First-principles data

When V<sub>7</sub>Rh [Im-3m, no. 229] is calculated with r2SCAN+DMFT at 600 K with a fixed double counting (remark: with mostly assumed scattering), the paramagnet's electronic thermal conductivity at 600 K by DMFT is 60.0 W/(m K).